{"compound": "cubic copper(I) oxide (Cu2O)", "space_group": "#224", "method": "DFT (r2SCAN)", "thermal expansion contribution to the band gap temperature coefficient at 300 K [meV/K]": 0.00, "lattice expansion contribution to the zero-point renormalization of the band gap [meV]": -15, "lattice-expansion term of the band-gap renormalisation at 300 K [meV]": -13}
{"compound": "cubic InAl3As4 (indium aluminum arsenide)", "space_group": "#215", "method": "DFT (r2SCAN)", "temperature derivative of the energy gap at 300 K [meV/K]": -0.46, "zero-point renormalization of the band gap [meV]": -90, "E_g(300 K) − E_g(static lattice) [meV]": -181, "change in band gap from 0 to 300 K [meV]": -91, "mean ε_∞": 9.00}
{"compound": "hexagonal lithium niobite (LiNbO2)", "space_group": "#194", "method": "DFT (r2SCAN)", "thermal expansion contribution to the band gap temperature coefficient at 300 K [meV/K]": -0.02, "lattice expansion contribution to the zero-point renormalization of the band gap [meV]": -7, "lattice-expansion term of the band-gap renormalisation at 300 K [meV]": -10}